Calculations on InGa₆Sb₅As₂ [R3m, rhombohedral] with DFT-PBEsol yield a unit cell volume (hexagonal axes) of 1163 Å³ and a number of formula units Z of 3.

With PBEsol+D3, we obtain for SnO2 [P3221] a volume of the conventional unit cell of 135.5 Å³ and a number of atoms in the cell of 9.

Calculations on C15H13NO4 [P-1] with r²SCAN+rVV10 yield a volume of the unit cell (Z = 2) of 583.4 Å³.

Calculations on NbCr₆Mo [P4/mmm, tetragonal] with SevenNet-l3i5 (machine-learned potential) yield a conventional cell volume of 103.5 Å³ and a number of formula units Z of 1.

With DFT-PBE, we obtain for ordered MgS₀.₅Se₀.₅ [Ima2, orthorhombic] a unit cell volume (32 atoms) of 797.1 Å³.

Calculations on SrNiCu₂ [R3m, rhombohedral] with DFT-r2SCAN yield a volume of the conventional unit cell (hexagonal axes, 12 atoms) of 228.7 Å³.

With DFT-r2SCAN, we obtain for CsCl-type HfN [Pm-3m] a unit cell volume of 22.06 Å³ and a number of atoms in the cell of 2.

Calculations on PtZn [Pmmn, orthorhombic] with DFT-HSE06 yield a unit cell volume of 58.58 Å³ and a number of formula units Z of 2.